DFT results

Gd2Ni2O5 [No. 123] by HSE06 hybrid DFT → magnitude of the largest Gd magnetic moment within atomic spheres 6.98 Bohr magnetons, magnitude of the largest Ni magnetic moment within atomic spheres 1.50 Bohr magnetons
C18H16N2O4 [No. 2], at 1.5 GPa by r2SCAN+D3(BJ) → longest H–neighbour distance in the first coordination sphere 1.087 Å, volume change -8.108 %
SrBi2O4 [No. 12], at 300 K by r2SCAN+rVV10 → median mean free path Λ of thermal energy carriers 13 nm, median phonon group velocity (heat-carrying modes) 1.8 km/s, median τ of heat-carrying phonons 8.1 ps
ScSi4B18C [No. 12] by r2SCAN meta-GGA → hull distance 0.0 meV per atom, cohesive energy E_c 6.11 eV atom⁻¹, ρ 2.63 g/cm³
V4CoRh4 [No. 139] by r2SCAN meta-GGA → L* (CIELAB colour) 85, color coordinate a* 1, CIELAB b* -3, C* 3
HfSeTe [No. 8], sheet, 2 layers by r2SCAN+D3(BJ) → average nearest-neighbor distance ⟨d_NN⟩ 2.729 Å, thickness d from the bottommost to the topmost atom 10.31 Å, average interlayer distance d 6.644 Å
ZrAs [No. 186] by HSE06 hybrid DFT (remark: doubtful: it includes the strain energy of another functional's geometry) → energy difference ΔE with respect to the P63/mmc phase 868.1 meV per atom
CsAgVBr6 [No. 5] by r2SCAN+U+rVV10 → electron effective mass m* 12.00 m_e
AlCrO4 [No. 65] by r2SCAN+U → average Bader volume per Al atom 3.2 Å^3, average Bader volume per Cr atom 6.3 Å^3, average Bader volume per O atom 11.3 Å^3
V4WRu3 [No. 47] by r2SCAN meta-GGA → modulus of rigidity (G) 111 GPa, elastic modulus (E) 292 GPa, Poisson's ratio (μ) 0.31, ρ 10.5 g/cm³, bulk modulus under hydrostatic loading 261 GPa, universal anisotropic index 0.02
lacunar spinel Ti4GaS8 (001) surface, 14.8 Å film by r2SCAN meta-GGA → average nearest-neighbor distance ⟨d_NN⟩ 2.333 Å, slab thickness between the outermost nuclei 12.85 Å, smallest interatomic separation 2.271 Å
Ba3GaS4Br [No. 62] by r2SCAN+rVV10 → VBM-referenced center of mass of the occupied S 3p partial DOS -1.33 eV, occupation n_4p per Br atom 5.8, VBM-referenced center of mass of the occupied Br 4p partial DOS -2.81 eV